DFT (PBEsol) predicts that ordered AlP0.5Sb0.5 [P-4m2] (uniaxial [001] strain of +1.5%, laterally clamped) has a hole mass (harmonic mean over directions) of 0.227 m_e, an energy relative to the unstrained cell of 1.706 meV/atom and a uniaxial stress, positive in tension of 1.488 GPa.